Within PBEsol, TiNb2N3 (Cmcm) is found to have a cell volume (24 atoms) of 241.8 Å³. Within PBE, Zr2HfCN2 (I4mm) is found to have a cell volume of 147.5 Å³ and a number of formula units Z of 2. nisbite (NiSb2) was studied in r2SCAN, where its volume of the conventional unit cell (Z = 2) equals 126.8 Å³. Within r2SCAN, AgGaSe2O6 (P-3m1) is found to have a volume of the unit cell (10 atoms) of 159.1 Å³ and a volume per atom of 15.91 Å³. FeNi (Pm-3m) was studied in PBE, where its unit cell volume equals 23.20 Å³ and its number of atoms in the cell equals 2. Ga4Ni3CoGe4 (I-42m) was studied in r2SCAN, where its volume of the conventional unit cell equals 344.4 Å³ and its number of atoms in the cell equals 24. Pb3(AsO4)2 (R-3m) was studied in PBE, where its cell volume (hexagonal axes) equals 590.9 Å³ and its number of formula units Z equals 3. Within HSE06, CdAg2GeSeTe3 (Cm) is found to have a cell volume (16 atoms) of 494.1 Å³. Within r2SCAN, AuCa3Sr (Pm-3m) is found to have a cell volume (5 atoms) of 200.7 Å³. Within PBEsol, CrRh2Pb (I4/mmm) is found to have a conventional cell volume of 123.2 Å³ and a number of formula units Z of 2. Within PBEsol, Al4Sb3As (P-43m) is found to have a cell volume V of 221.1 Å³ and a number of formula units Z of 1. geikielite (MgTiO3) (R-3) was studied in r²SCAN+D4, where its unit cell volume (hexagonal axes, 30 atoms) equals 304.8 Å³ and its volume per atom equals 10.16 Å³. Within r²SCAN+U, Rb4Co3O8 (P-4) is found to have a unit-cell volume of 268.2 Å³ and a number of atoms in the cell of 15. Au3Ge (I4/mmm) was studied in LDA, where its unit-cell volume (Z = 2) equals 136.1 Å³ and its volume per atom equals 17.02 Å³. Within PBEsol, OsRuSe4 (P21/c) is found to have a cell volume (12 atoms) of 208.7 Å³. Within rev-vdW-DF2, HfTiSnS6 (R-3) is found to have a volume of the unit cell (hexagonal axes) of 1167 Å³ and a number of atoms in the cell of 54. Within BLYP, L12 Ag3Mg (Pm-3m) is found to have a conventional cell volume (Z = 1) of 76.61 Å³ and a volume per atom of 19.15 Å³. Within PBEsol, IrNaS2 (R3m) is found to have a unit cell volume (hexagonal axes) of 215.3 Å³ and a number of formula units Z of 3. Within PET-OMat-S (machine-learned potential), ordered Mo0.5W0.5O3 (P4mm) is found to have a volume of the unit cell (8 atoms) of 114.4 Å³. Ti3O (Cmcm) was studied in HSE06, where its unit cell volume equals 230.6 Å³ and its number of formula units Z equals 4. Within r2SCAN, ScNa3F6 (P2_1/c) is found to have a unit cell volume of 256.0 Å³, a number of atoms in the cell of 20 and a volume per atom of 12.80 Å³. Within r2SCAN, Ti2BiNaO6 (R-3) is found to have a unit cell volume (hexagonal axes) of 684.6 Å³ and a number of atoms in the cell of 60. PH3F2 (P6_3/mmc) was studied in r²SCAN+D4, where its conventional cell volume equals 129.8 Å³ and its number of atoms in the cell equals 12. Within r2SCAN, La3GeTe2 (I4/mmm) is found to have a volume of the unit cell (12 atoms) of 400.6 Å³. MnPbLi4O6 (C2/c) was studied in r²SCAN+U, where its unit-cell volume (Z = 4) equals 463.7 Å³ and its volume per atom equals 9.660 Å³. CuTe3 (R-3m) was studied in r²SCAN+rVV10, where its cell volume (hexagonal axes, Z = 3) equals 300.5 Å³. Within r²SCAN0, ScTlF4 (Cmcm) is found to have a cell volume V (24 atoms) of 424.8 Å³. C5H5NCl2 (P2_1/m) was studied in r²SCAN+rVV10, where its volume of the conventional unit cell (Z = 2) equals 301.3 Å³. MgTaCoAu (P4mm) was studied in PBEsol, where its unit cell volume (4 atoms) equals 61.87 Å³. NiCo2Si2 (R3m) was studied in HSE06, where its unit cell volume (hexagonal axes, 15 atoms) equals 157.3 Å³. Within MACE-MPA-0 (machine-learned potential), Zn5MgS4Se2 (P3m1) is found to have a cell volume of 262.9 Å³ and a number of atoms in the cell of 12. Within r²SCAN+D3(BJ), UB2O6 (C2/c) is found to have a unit cell volume of 454.6 Å³ and a number of formula units Z of 4.